Calculated properties

When La$_2$Y$_2$CSb$_2$ in I4/mmm is calculated with r²SCAN+rVV10, the E$_{hull}$ is 0.0 meV atom⁻¹, the cohesive energy is 5.44 eV/atom, the DOS at E$_F$ is 0.82 per eV per atom, the bare electronic specific heat coefficient γ is 13.58 mJ/(mol K²), the ρ$_{calc}$ is 6.15 g/cc and the heat of formation with spin-orbit effects included is -1.093 eV/atom.

We ran r2SCAN meta-GGA on Ag$_6$SF$_5$ in C2/m and found that its E$_{hull}$ is 17 meV atom⁻¹, its cohesive energy is 3.05 eV/atom, its DOS at E$_F$ is 0.55 per eV per atom, its bare electronic specific heat coefficient γ is 15.5 mJ/(mol K²) and its ρ$_{calc}$ is 7.13 g/cc.

When Nb$_2$PdTe$_4$ in C2/m is calculated with r2SCAN meta-GGA, the E$_{hull}$ is 46 meV atom⁻¹, the cohesive energy is 4.21 eV/atom, the DOS at E$_F$ is 0.59 per eV per atom, the bare electronic specific heat coefficient γ is 9.66 mJ/(mol K²), the ρ$_{calc}$ is 7.91 g/cc and the heat of formation with spin-orbit effects included is -0.481 eV/atom.

We ran r2SCAN meta-GGA on ScMgHf in P4/nmm and found that its E$_{hull}$ is 15 meV atom⁻¹, its cohesive energy is 4.04 eV/atom, its DOS at E$_F$ is 0.71 per eV per atom, its bare electronic specific heat coefficient γ is 5.04 mJ/(mol K²), its ρ$_{calc}$ is 5.97 g/cc and its heat of formation with spin-orbit effects included is -0.014 eV/atom.

When Ca2ScIrO6 in C2/m is calculated with r2SCAN meta-GGA, the E$_{hull}$ is 21 meV atom⁻¹, the cohesive energy is 5.85 eV/atom, the DOS at E$_F$ is 0.28 per eV per atom, the bare electronic specific heat coefficient γ is 6.5 mJ/(mol K²), the ρ$_{calc}$ is 5.73 g/cc and the heat of formation with spin-orbit effects included is -2.632 eV/atom.

When Ta2W in Cmcm is calculated with r2SCAN meta-GGA, the E$_{hull}$ is 0.0 meV atom⁻¹, the cohesive energy is 8.04 eV/atom, the DOS at E$_F$ is 0.82 per eV per atom, the bare electronic specific heat coefficient γ is 5.76 mJ/(mol K²), the ρ$_{calc}$ is 17.54 g/cc and the heat of formation with spin-orbit effects included is -0.075 eV/atom.

When Li2Pd4HgGe in R-3m is calculated with r2SCAN meta-GGA, the E$_{hull}$ is 0.0 meV atom⁻¹, the cohesive energy is 3.48 eV/atom, the DOS at E$_F$ is 0.43 per eV per atom, the bare electronic specific heat coefficient γ is 8.08 mJ/(mol K²), the ρ$_{calc}$ is 10.06 g/cc and the heat of formation with spin-orbit effects included is -0.505 eV/atom.

When NiSbP in P2$_1$3 is calculated with r2SCAN meta-GGA, the E$_{hull}$ is 92 meV atom⁻¹, the cohesive energy is 3.76 eV/atom, the DOS at E$_F$ is 0.25 per eV per atom, the bare electronic specific heat coefficient γ is 1.74 mJ/(mol K²), the ρ$_{calc}$ is 6.98 g/cc and the heat of formation with spin-orbit effects included is -0.231 eV/atom.

We ran r2SCAN meta-GGA on CuHg$_2$Pt$_2$O$_6$ in C2/m and found that its E$_{hull}$ is 101 meV atom⁻¹, its cohesive energy is 3.52 eV/atom, its DOS at E$_F$ is 0.09 per eV per atom, its bare electronic specific heat coefficient γ is 2.3 mJ/(mol K²), its ρ$_{calc}$ is 9.14 g/cc and its heat of formation with spin-orbit effects included is -0.506 eV/atom.

When BaLaPd2In4 in Amm2 is calculated with r2SCAN meta-GGA, the E$_{hull}$ is 46 meV atom⁻¹, the cohesive energy is 3.67 eV/atom, the DOS at E$_F$ is 0.55 per eV per atom, the bare electronic specific heat coefficient γ is 10.40 mJ/(mol K²) and the ρ$_{calc}$ is 7.79 g/cc.

We ran r2SCAN meta-GGA on Pt$_2$CuGa in I4/mmm and found that its E$_{hull}$ is 0.0 meV atom⁻¹, its cohesive energy is 5.04 eV/atom, its DOS at E$_F$ is 0.24 per eV per atom, its bare electronic specific heat coefficient γ is 2.28 mJ/(mol K²), its ρ$_{calc}$ is 15.6 g/cc and its heat of formation with spin-orbit effects included is -0.491 eV/atom.

We ran r2SCAN meta-GGA on Y$_2$Zn$_{16}$Si in R3m and found that its E$_{hull}$ is 33 meV atom⁻¹, its cohesive energy is 2.17 eV/atom, its DOS at E$_F$ is 0.22 per eV per atom, its bare electronic specific heat coefficient γ is 9.9 mJ/(mol K²) and its ρ$_{calc}$ is 7.06 g/cc.

We ran r²SCAN+rVV10 on Ba$_2$ScMg$_2$Bi$_4$ in C2/m and found that its E$_{hull}$ is 27 meV atom⁻¹, its cohesive energy is 3.35 eV/atom, its DOS at E$_F$ is 0.16 per eV per atom, its bare electronic specific heat coefficient γ is 3.33 mJ/(mol K²), its ρ$_{calc}$ is 6.86 g/cc and its heat of formation with spin-orbit effects included is -0.839 eV/atom.

We ran r2SCAN meta-GGA on Ca$_6$CuIn$_3$ in P2$_1$/m and found that its E$_{hull}$ is 65 meV atom⁻¹, its cohesive energy is 2.72 eV/atom, its DOS at E$_F$ is 0.39 per eV per atom, its bare electronic specific heat coefficient γ is 9.1 mJ/(mol K²) and its ρ$_{calc}$ is 3.72 g/cc.

When Sc4Pd2Al in R-3m is calculated with r2SCAN meta-GGA, the E$_{hull}$ is 88 meV atom⁻¹, the cohesive energy is 4.59 eV/atom, the DOS at E$_F$ is 0.86 per eV per atom, the bare electronic specific heat coefficient γ is 14.28 mJ/(mol K²) and the ρ$_{calc}$ is 4.98 g/cc.

We ran r2SCAN meta-GGA on Zr3MnRu4 in P4/mmm and found that its E$_{hull}$ is 27 meV atom⁻¹, its cohesive energy is 6.23 eV/atom, its DOS at E$_F$ is 0.41 per eV per atom, its bare electronic specific heat coefficient γ is 7.76 mJ/(mol K²) and its ρ$_{calc}$ is 9.23 g/cc.